First-principles data

Calculations on fcc Rh (110) with a cubic CaF2 (110) overlayer with r²SCAN+rVV10 (remark: this method missed its lab check) yield an optical dielectric constant of the film along the surface normal of 2.21.